Q: What does r2SCAN+U give for ilmenite-type MnNiO$_3$?
A: The elastic constant (C11) is 374 GPa, the elastic constant (C12) is 138 GPa, the elastic constant (C13) is 132 GPa, the elastic constant (C33) is 311 GPa, the elastic constant (C44) is 104 GPa and the elastic constant (C14) is -0.6 GPa.

Task: estimate the r2SCAN result for Co$_2$Y$_6$Ge (space group Immm).
Answer: log moment slope with log volume 3.81 and hydrostatic bulk modulus 57.0 GPa